Negative charge carriers (e⁻) in cubic CaO6Sr2W was studied in HSE06 + spin-orbit coupling, where its thermoelectric power (TEP) at room temperature with doping of 1e+18 per cubic centimetre equals -652 μV K⁻¹, its thermoelectric power (TEP) at room temperature with doping of 1e+19 per cubic centimetre equals -454 μV K⁻¹, its thermoelectric power (TEP) at room temperature with doping of 1e+20 per cubic centimetre equals -262 μV K⁻¹ and its thermoelectric power (TEP) at room temperature with doping of 1e+21 per cubic centimetre equals -99 μV K⁻¹.
Holes in the valence band of CdMgS4Zn2 [I-42m, no. 121] was studied in r2SCAN + spin-orbit coupling, where its thermoelectric power (TEP) at room temperature with doping of 1e+18 per cubic centimetre equals 608 μV K⁻¹, its thermoelectric power (TEP) at room temperature with doping of 1e+19 per cubic centimetre equals 412 μV K⁻¹, its thermoelectric power (TEP) at room temperature with doping of 1e+20 per cubic centimetre equals 228 μV K⁻¹ and its thermoelectric power (TEP) at room temperature with doping of 1e+21 per cubic centimetre equals 86 μV K⁻¹.
Within HSE06 + spin-orbit coupling, negative charge carriers (e⁻) in Ca3Ga4O9 [Cmm2, no. 35] is found to have a thermoelectric power (TEP) at room temperature with doping of 1e+18 per cubic centimetre of -370 μV K⁻¹, a thermoelectric power (TEP) at room temperature with doping of 1e+19 per cubic centimetre of -182 μV K⁻¹ and a thermoelectric power (TEP) at room temperature with doping of 1e+20 per cubic centimetre of -54 μV K⁻¹.
Within HSE06 + spin-orbit coupling, electrons in ScV3O9 [C2/c] is found to have a thermoelectric power (TEP) at room temperature with doping of 1e+18 per cubic centimetre of -560 μV K⁻¹, a thermoelectric power (TEP) at room temperature with doping of 1e+19 per cubic centimetre of -363 μV K⁻¹, a thermoelectric power (TEP) at room temperature with doping of 1e+20 per cubic centimetre of -180 μV K⁻¹ and a thermoelectric power (TEP) at room temperature with doping of 1e+21 per cubic centimetre of -57 μV K⁻¹.
Holes in Ag3CuIn4Te8 [P-4] was studied in r2SCAN + spin-orbit coupling (remark: The undoped crystal's own electrons and holes change the coefficient by 10 μV/K or more up to 10¹⁸ per cm³ at 600 K and up to 10¹⁹ at 900 K, and the second set's often at heavier doping and lower temperature too. Those values, of which some even have their sign reversed, hang on the gap, and on giving electrons and holes the same relaxation time. r2SCAN usually makes a gap too narrow. HSE06 gives these bands a gap of 0.77 eV), where its thermoelectric power (TEP) at room temperature with doping of 1e+18 per cubic centimetre equals 453 μV K⁻¹, its thermoelectric power (TEP) at room temperature with doping of 1e+19 per cubic centimetre equals 261 μV K⁻¹, its thermoelectric power (TEP) at room temperature with doping of 1e+20 per cubic centimetre equals 101 μV K⁻¹ and its thermoelectric power (TEP) at room temperature with doping of 1e+21 per cubic centimetre equals 29 μV K⁻¹.
Within r2SCAN + spin-orbit coupling, negative charge carriers (e⁻) in RhSSn [P2_1/c, no. 14] (remark: The undoped crystal's own electrons and holes change the coefficient by 10 μV/K or more up to 10¹⁹ per cm³ at 300 K, up to 10²⁰ at 600 K and up to 10²¹ at 900 K, and the second set's often at heavier doping and lower temperature too. Those values, of which some even have their sign reversed, hang on the gap, and on giving electrons and holes the same relaxation time. r2SCAN usually makes a gap too narrow. HSE06 gives these bands a gap of 0.53 eV) is found to have a thermoelectric power (TEP) at room temperature with doping of 1e+18 per cubic centimetre of -110 μV K⁻¹, a thermoelectric power (TEP) at room temperature with doping of 1e+19 per cubic centimetre of -430 μV K⁻¹, a thermoelectric power (TEP) at room temperature with doping of 1e+20 per cubic centimetre of -249 μV K⁻¹ and a thermoelectric power (TEP) at room temperature with doping of 1e+21 per cubic centimetre of -99 μV K⁻¹.
Within r2SCAN + spin-orbit coupling, negative charge carriers (e⁻) in titanium(IV) iodate [P-1, no. 2] is found to have a thermoelectric power (TEP) at room temperature with doping of 1e+18 per cubic centimetre of -493 μV K⁻¹, a thermoelectric power (TEP) at room temperature with doping of 1e+19 per cubic centimetre of -299 μV K⁻¹, a thermoelectric power (TEP) at room temperature with doping of 1e+20 per cubic centimetre of -133 μV K⁻¹ and a thermoelectric power (TEP) at room temperature with doping of 1e+21 per cubic centimetre of -65 μV K⁻¹.
Holes in BaGa2Te4 [Cccm] was studied in r2SCAN + spin-orbit coupling (remark: The undoped crystal's own electrons and holes change the coefficient by 10 μV/K or more up to 10¹⁸ per cm³ at 600 K and up to 10¹⁹ at 900 K, and the second set's often at heavier doping and lower temperature too. Those values, of which some even have their sign reversed, hang on the gap, and on giving electrons and holes the same relaxation time. r2SCAN usually makes a gap too narrow. HSE06 gives these bands a gap of 0.95 eV), where its thermoelectric power (TEP) at room temperature with doping of 1e+18 per cubic centimetre equals 536 μV K⁻¹, its thermoelectric power (TEP) at room temperature with doping of 1e+19 per cubic centimetre equals 340 μV K⁻¹, its thermoelectric power (TEP) at room temperature with doping of 1e+20 per cubic centimetre equals 159 μV K⁻¹ and its thermoelectric power (TEP) at room temperature with doping of 1e+21 per cubic centimetre equals 44 μV K⁻¹.
Within HSE06 + spin-orbit coupling, holes in the valence band of N4SiSnZn2 [I-4, no. 82] is found to have a thermoelectric power (TEP) at room temperature with doping of 1e+18 per cubic centimetre of 680 μV K⁻¹, a thermoelectric power (TEP) at room temperature with doping of 1e+19 per cubic centimetre of 483 μV K⁻¹, a thermoelectric power (TEP) at room temperature with doping of 1e+20 per cubic centimetre of 295 μV K⁻¹ and a thermoelectric power (TEP) at room temperature with doping of 1e+21 per cubic centimetre of 153 μV K⁻¹.
Within r2SCAN + spin-orbit coupling, negative charge carriers (e⁻) in AlLaO6Te [P-31c, no. 163] is found to have a thermoelectric power (TEP) at room temperature with doping of 1e+18 per cubic centimetre of -452 μV K⁻¹, a thermoelectric power (TEP) at room temperature with doping of 1e+19 per cubic centimetre of -259 μV K⁻¹, a thermoelectric power (TEP) at room temperature with doping of 1e+20 per cubic centimetre of -101 μV K⁻¹ and a thermoelectric power (TEP) at room temperature with doping of 1e+21 per cubic centimetre of -25 μV K⁻¹.
Holes in the valence band of h-tungstic oxide [P6/mmm, no. 191] was studied in HSE06 + spin-orbit coupling, where its thermoelectric power (TEP) at room temperature with doping of 1e+18 per cubic centimetre equals 719 μV K⁻¹, its thermoelectric power (TEP) at room temperature with doping of 1e+19 per cubic centimetre equals 520 μV K⁻¹, its thermoelectric power (TEP) at room temperature with doping of 1e+20 per cubic centimetre equals 322 μV K⁻¹ and its thermoelectric power (TEP) at room temperature with doping of 1e+21 per cubic centimetre equals 128 μV K⁻¹.
Within HSE06 + spin-orbit coupling, holes in the valence band of CaPtSi [P2_13, no. 198] is found to have a thermoelectric power (TEP) at room temperature with doping of 1e+18 per cubic centimetre of 7 μV K⁻¹, a thermoelectric power (TEP) at room temperature with doping of 1e+19 per cubic centimetre of 7 μV K⁻¹, a thermoelectric power (TEP) at room temperature with doping of 1e+20 per cubic centimetre of 7 μV K⁻¹ and a thermoelectric power (TEP) at room temperature with doping of 1e+21 per cubic centimetre of 8 μV K⁻¹.